With r²SCAN, we obtain for L12 LaPb3 (Pm-3m) a unit cell volume of 121.2 Å³ and a number of atoms in the cell of 4.